Calculated properties

compound	space group	system	functional	remark	result
ScSbSe	#129	dilute Cu impurity	DFT (r2SCAN)	it replaces Sc; with a chemical potential of -2.24 eV for the replaced atom	E$_{sol}$ relative to the pure solute element 0.52 eV
Y$_{6}$Ag$_{2}$In	#71	-	r²SCAN with the coupling to phonons	-	electronic specific heat coefficient γ calculated with r2SCAN 28.15 mJ/(mol K²)
MnZnSn	#129	-	SevenNet-0 (machine-learned potential)	not the ground state; without LO-TO splitting	maximum zone-center phonon frequency (no LO-TO splitting) 198 cm⁻¹
Ba$_{4}$Co$_{6}$F$_{19}$	#5	T = 300 K	r²SCAN+U	-	κ$_{ph}$ ∥ a 2.0 W/mK; κ$_{L}$ along b 1.7 W/mK; phonon thermal conductivity parallel to c 2.0 W/mK
Pd$_{4}$AgHg$_{3}$	#123	-	DFT (r2SCAN)	-	atomic volume 17.1 A^3/atom
ordered V$_{2}$Sn$_{0.5}$Si$_{0.5}$C	#187	-	DFT (r2SCAN)	-	principal component of the electric field gradient at the tin site -26.0 ×10²¹ V/m²; η of the EFG at Sn 0.00; principal component of the electric field gradient at the silicon site -6.32 ×10²¹ V/m²; η of the EFG at Si 0.00; principal component of the electric field gradient at the carbon site 0.08 ×10²¹ V/m²; η of the EFG at C 0.00
gold(III) phosphate	#15	T = 300 K	DFT (r2SCAN)	-	percentage ratio of third-order to harmonic forces under classical thermal sampling 13; 100 × τ$_{4ph}$⁻¹/τ$_{total}$⁻¹ for heat-carrying modes 21; percentage contribution of tunneling to thermal conductivity 2
NiIr$_{2}$Pt	#99	-	DFT (r2SCAN)	-	largest on-site spin moment (sphere-integrated) 0.61 μB
Nb$_{2}$ZrSe$_{4}$Te$_{2}$	#164	-	rev-vdW-DF2	-	calculated band gap 0.00 eV
Ba5Yb8Zn4O21	I4/m	-	DFT (r2SCAN)	-	E$_{hull}$ 0.0 meV/atom; E$_{coh}$ per atom 5.35 eV per atom; mass density 8.46 g/cm^3; formation energy with SOC -2.957 eV per atom
Cu$_{15}$Nb$_{2}$V$_{3}$Se$_{20}$	#111	-	DFT (r2SCAN)	-	conduction-band density-of-states effective mass 2.4 mₑ; electron effective density of states (Nc) at room temperature 9.4e+19 per cm³; splitting between the lowest and second-lowest conduction bands 0.03 eV; effective hole mass 0.91 mₑ; hole DOS mass m$_{dh}$ 1.3 mₑ; N$_{V}$ (300 K) 3.6e+19 per cm³
Ba$_{2}$Ag$_{5}$Au$_{12}$	#166	-	DFT (r2SCAN)	-	plasma energy ħω_p 4.36 eV; rms Fermi velocity ⟨v_F²⟩^(1/2) 7.53 ×10⁵ m/s; ρ$_{0λ}$ product 21.0 ×10⁻¹⁶ Ω m²; lowest plasma frequency ω$_{p}$ 3.73 eV; plasma frequency along the direction where it is highest 5.40 eV; electrical resistivity times electron mean free path (ρ·λ) for transport along the best axis 14.6 ×10⁻¹⁶ Ω m²
HfS$_{2}$Cl$_{2}$	#12	-	r²SCAN+rVV10	-	electron affinity of the monolayer 4.21 eV; out-of-plane distance between a layer's outermost nuclei 3.97 Å; center-to-center distance between adjacent layers in the bulk 6.14 Å; distance of closest approach between atoms of different layers 3.43 Å
BaAg$_{6}$Cl$_{12}$	#148	-	r²SCAN+rVV10	-	plasma energy ħω_p 1.39 eV; rms Fermi velocity ⟨v_F²⟩^(1/2) 1.67 ×10⁵ m/s; ρ$_{0λ}$ product 45.1 ×10⁻¹⁶ Ω m²; lowest plasma frequency ω$_{p}$ 1.06 eV; plasma frequency along the direction where it is highest 1.53 eV; electrical resistivity times electron mean free path (ρ·λ) for transport along the best axis 38.1 ×10⁻¹⁶ Ω m²
paramontroseite vanadium(IV) oxide	#62	-	r²SCAN+U	-	reflectivity at 450 nm 19 %; reflectivity at 550 nm 14 %; reflectivity at 633 nm 10 %; reflectivity at 650 nm 11 %
caesium potassium antimonide	#225	-	HSE06+SOC	-	intrinsic thermopower at 900 K -664 uV/K